{"compound": "(001)-oriented tetragonal KLiTe surface", "space_group": "No. 129", "method": "r2SCAN", "surface ionization energy [eV]": 3.3}
{"compound": "rhombohedral Sr3ScCrO6", "space_group": "No. 167", "system": "temp. 300 K", "method": "r2SCAN+U", "median speed (heat carriers along the best direction) [km/s]": 3.1, "median lifetime (heat carriers along the best direction) [ps]": 3.7}
{"compound": "vacancy-ordered double perovskite Cs2PtCl6", "space_group": "Fm-3m", "system": "+1.6% uniaxial strain along [110], other dimensions held", "method": "WC", "remark": "doubtful", "hole mass (harmonic mean over directions) [m_e]": 3.247}
{"compound": "HfSe3", "space_group": "P21/m", "method": "HSE06 + spin-orbit coupling", "undoped conductivity over relaxation time (600 K) [×10¹⁸ per Ω m s]": 0.0059, "undoped conductivity over relaxation time (900 K) [×10¹⁸ per Ω m s]": 0.14}
{"compound": "orthorhombic perovskite BaTiO3(100)/Pb2ZrTiO6(110) [perovskite (100)] interface", "method": "r2SCAN+rVV10 with HSE06 band edges", "valence offset (film less substrate) [eV]": -0.69}
{"compound": "tetragonal MgBeTe2", "space_group": "No. 122", "method": "a thermal average over PBEsol's bands (fitted to HSE06's, with spin-orbit coupling)", "electrons' conductivity mass on HSE06's bands [mₑ]": 0.387}
{"compound": "orthorhombic barium gallate", "space_group": "No. 40", "method": "r2SCAN", "static dielectric constant": 13}
{"compound": "(100)-oriented cubic EuPdH3 surface", "space_group": "No. 221", "system": "half a plane of PdH2 termination above EuH", "method": "r2SCAN", "moment within spheres of topmost atoms (Eu) [μB]": 6.67}
{"compound": "Na2Pd6B", "space_group": "Fm-3m", "method": "r2SCAN", "formation energy [eV per atom]": -0.3}
{"compound": "rhombohedral CaScAuB3C3Bi", "space_group": "No. 146", "method": "r2SCANh", "density [g/cm³]": 5.84, "energy above competing phases [meV/atom]": 154}
{"compound": "monoclinic BaPbCdO2Br2", "space_group": "No. 8", "method": "HSE06", "remark": "without LO-TO splitting", "highest zone-center phonon frequency [cm⁻¹]": 504}
{"compound": "rhombohedral Sc3MgCu4", "space_group": "No. 166", "method": "r2SCAN", "electrons per atom (filled shells, Sc 3d)": 2.0, "band centre from the Fermi level (filled shells, Sc 3d) [eV]": -1.92, "electrons per atom (filled shells, Cu 3d)": 9.7, "band centre from the Fermi level (filled shells, Cu 3d) [eV]": -3.32}
{"compound": "tetragonal Cs2GeF2Cl4", "space_group": "No. 139", "system": "at 3 GPa", "method": "r2SCAN", "lattice constant a [Å]": 6.613, "lattice constant c [Å]": 9.992, "density [g/cm³]": 3.939, "mean distance to the nearest neighbour [Å]": 2.370, "shortest distance from F to its first shell of neighbours [Å]": 1.814, "longest distance from F to its first shell of neighbours [Å]": 1.814}
{"compound": "monoclinic TlMnNpS4", "space_group": "No. 11", "method": "r2SCAN", "states at Fermi level with spin-orbit coupling [per eV per atom]": 0.17}
{"compound": "rhombohedral zinc tantalate", "space_group": "No. 146", "method": "r2SCANh", "formation energy [eV per atom]": -2.8}
{"compound": "trigonal Al2BPAs2", "space_group": "No. 156", "method": "r2SCAN", "volume [Å³ per atom]": 19}
{"compound": "monoclinic tantalum oxydichloride", "space_group": "No. 12", "method": "HSE06", "calculated least direct gap [eV]": 1.91, "calculated band gap with spin-orbit coupling [eV]": 1.80, "calculated least direct gap with spin-orbit coupling [eV]": 1.90}
{"compound": "tetragonal Ti5CrIn2", "space_group": "No. 140", "method": "r2SCAN", "volume [Å³ per atom]": 18}
{"compound": "monoclinic Al2ZrO5", "space_group": "No. 15", "method": "r2SCAN", "density [g/cm³]": 4.09, "energy above competing phases [meV/atom]": 170, "cohesive energy [eV/atom]": 6.69}
{"compound": "orthorhombic Zn2Te3O7(TeO3)", "space_group": "No. 62", "method": "r2SCAN", "field gradient Vzz (Zn) [×10²¹ V/m²]": -3.46, "field gradient's asymmetry (Zn)": 0.63, "quadrupole coupling size (Zn) [MHz]": 10.2, "highest NQR line (Zn) [MHz]": 2.86}
{"compound": "hexagonal MgIn2N2", "space_group": "No. 194", "method": "r2SCAN", "formation energy [eV per atom]": -0.4}
{"compound": "LiSr2TcH6", "space_group": "P-3m1", "method": "r2SCAN", "quadrupole coupling size (Sr) [MHz]": 69.7, "highest NQR line (Sr) [MHz]": 11.6, "field gradient Vzz (Tc) [×10²¹ V/m²]": 0.46, "field gradient's asymmetry (Tc)": 0.00, "quadrupole coupling size (Tc) [MHz]": 1.45, "highest NQR line (Tc) [MHz]": 0.241}
{"compound": "MgCu2-type PrOs2", "method": "PBEsol", "PBEsol gap of the bands other than f, at the valence in the Hubbard-I limit [eV]": 0.0}
{"compound": "Sr2RuGa", "space_group": "R3m", "system": "at 1.5 GPa", "method": "LDA", "density of states within about 0.2 eV of the Fermi level [states/eV per atom]": 0.845, "mean Fermi velocity [10⁵ m/s]": 3.230}